First-principles data

Ba2Ge2Si [C2/m] by r2SCAN => barium 5d density of states at the Fermi energy per eV per barium atom 0.29, germanium 4s density of states at the Fermi energy per eV per germanium atom 0.025, germanium 4p density of states at the Fermi energy per eV per germanium atom 0.33, silicon 3p density of states at the Fermi energy per eV per silicon atom 0.21
YAg16Ga7B8S32 [I-4] by r2SCANh => volume 19.1 Å³/atom